Computed values

## sodium peroxide in P-62m
r2SCAN+rVV10 results
computed band gap Eg: 2.47 eV

## NaIr2As2 in I4/mmm
r2SCAN results
E_form: -0.43 eV atom⁻¹

## (HF)4(ClF) in P1
r2SCAN+D4 results
total magnetic moment per atom: 0.00 μ_B/atom

## Li6BaCu3 in P6/mmm
r2SCAN results
maximum zone-center phonon frequency without the nonanalytic correction: 374 cm^-1
wavenumber of the softest optical phonon: 35 cm^-1
frequency of Ba vibrating in phase with its periodic images: 42 cm^-1

## HgCdO2 in C2/m
optB86b-vdW results
computed smallest direct gap: 0.56 eV

## Na3LuTiO5 in C2
DD-r2SCANH with spin-orbit coupling results
computed band gap Eg: 6.23 eV

## famatinite-type InGa3P4 in I-42m, same cell size and shape as InAl3P4
PBEsol results
directionally averaged hole effective mass (harmonic mean): 0.194 m₀

## Rb2GaH3 in R3m
HSE06 results
computed smallest direct gap: 2.67 eV